DFT results

NiCu5Al4 [P3m1] was studied in HISS, where its magnetization M equals 0.12 μ_B/atom. GaIn2P3 [I-4m2] was studied in r2SCAN+rVV10, where its magnetization M equals 0.00 μ_B/atom.